- ZnBeSe2 (space group Pmn2_1): DFT-r2SCAN hole eff. mass (a direction) 0.24 m₀, hole effective mass along the c axis 0.90 m₀
- NpRu2 (space group Fd-3m): DFT-r2SCAN DOS(E_F) (with SOC) 1.11 per eV per atom